Simulation summary

Calculations on C8H26Al2N4 (space group P-1) (external pressure of 1.5 GPa) with GLLB-SC yield an average electron effective mass of 1.14 mₑ. With r²SCAN+D3(BJ), we obtain for C6H8N10O10 (space group P-1) ((001) plane strained biaxially by +0.5%) (remark: doubtful: the cell may not be fully relaxed) an average electron effective mass of 4.25 mₑ. Calculations on Ga2Se5 (space group I4/m) with r²SCAN+D3(BJ)-ATM yield an average electron effective mass of 0.24 mₑ. With TPSS, we obtain for CsSnSb (space group P63mc) an average electron effective mass of 0.35 mₑ. With r²SCAN+rVV10, we obtain for C8H8BrNO (space group P-1) an average electron effective mass of 9.60 mₑ. Calculations on C10H3Br2Cl2IN2 (space group P1) with r²SCAN+rVV10 yield an average electron effective mass of 13.00 mₑ. With r²SCAN+rVV10, we obtain for Ac2NI2Cl (space group Ibam) an average electron effective mass of 0.50 mₑ. With r2SCAN meta-GGA, we obtain for trilead bis(orthophosphate) (Pb3(PO4)2) (space group C2/c) an average electron effective mass of 0.72 mₑ. With r²SCAN+rVV10, we obtain for ordered CsSr0.5Ca0.5Br3 (space group Fm-3m) an average electron effective mass of 0.36 mₑ. Calculations on Na2TlCrCl8 (space group P2/m) with r²SCAN+U+rVV10 yield an average electron effective mass of 0.72 mₑ. With r2SCAN meta-GGA, we obtain for V4Co5Sb5 (space group I-4) ((100) plane strained biaxially by -1%) (remark: doubtful) an average electron effective mass of 1.13 mₑ. Calculations on ammonium metaarsenite (NH4AsO2) (space group P21/c) with r²SCAN+rVV10 yield an average electron effective mass of 1.20 mₑ.